PET-OMAD-S (machine-learned potential) predicts that CdSrCs₂Cl₆ [Fm-3m] (biaxially strained by +0.8% in the (110) plane) has an atomic volume of 31.7 A^3/atom. r2SCAN predicts that Cu3Au7 [C2/m] has a maximum ρλ over the transport axes of 12.5 ×10⁻¹⁶ Ω m². r2SCAN with HSE06 band edges predicts that substitutional F on the O site in Al₁₄Mg₃O₂₄ [Cm] (Wyck. 2a, frac. coords. 0.27 0 0.63, most defect-favoring growth limit) (remark: further charges may be stable) has a defect formation enthalpy with the Fermi energy at midgap of -0.81 eV. r2SCAN predicts that YPS [P4/nmm] has an EFG Vzz (Y) of 4.04 ×10²¹ V/m², a ηQ(Y) of 0.00, an EFG Vzz (P) of -15.0 ×10²¹ V/m², a ηQ(P) of 0.00, an EFG Vzz (S) of -1.84 ×10²¹ V/m² and a ηQ(S) of 0.00. r2SCAN predicts that Pd₂NpSi₂ [I4/mmm] has a net magnetization of 0.00 μB/atom. r2SCAN predicts that LaPt2Sb [Pnma] has a first-neighbor distance r(Pt–Sb) of 2.64 angstrom and a first-neighbor distance r(La–Pt) of 3.06 angstrom. HSE06 gives the (101) iridium(IV) oxide surface [P4₂/mnm] (film 7.7 angstroms in thickness) a calculated bandgap of 0.00 eV. In the lab, bulk IrO2 (rutile, P42/mnm) shows a band gap of 0 eV (metallic, no gap). r2SCAN+U gives perovskite CrInO₃ (at a temperature of 600 K) a frequency below which phonons contribute 50% of κL of 68 cm^-1 and a frequency below which phonons contribute 90% of κL of 379 cm^-1. r2SCAN predicts that AuCu₂V [P6₃/mmc] has a largest atom-resolved magnetic moment of 2.30 Bohr magnetons, a spontaneous magnetization of 0.00 T, a magnitude of the spin polarisation of the Fermi-level density of states of 0.00 % and a magnetic energy difference ΔE = E_other − EFM (lowest-energy other order) of -180 meV per magnetic atom. r2SCAN gives Ga₂PdLa₂ [C2/m] a maximum ρλ over the transport axes of 49.9 ×10⁻¹⁶ Ω m². r2SCAN with HSE06 band edges predicts that crystalline Zr₃Ta deposited on HfO₂, with 2 O/nm² at the interface (remark: a learned potential made the glass; doubtful) has an EF − Ev at the interface of 4.336 eV. PBEsol predicts that substitutional W on the Ti site in Ti₂Zr₅N₇ [R-3m] (x_W = 16.7%) has a density of states N(E) averaged over approximately EF ± 0.4 eV of 0.358 states/eV per atom.